crystal  space group  case  functional  result
monoclinic Ca₃RuO₆  P2₁/c, monoclinic  -  r2SCAN  volume 13 Å^3/atom
rhombohedral In₂AlVO₆  R3, rhombohedral  at T = 300 K  r2SCAN+U  phononic part of the thermal conductivity 8.7 W/mK; lattice contribution to thermal conductivity in the isotopically pure limit 8.7 W/mK; lattice thermal conductivity at a grain size of 100 nm 5.2 W/mK; phonon thermal diffusivity D_ph 3.0 mm²/s; isochoric volumetric heat capacity 2.90 MJ/(m³ K); heat-capacity-weighted anharmonic linewidth-to-frequency ratio in percent 1.9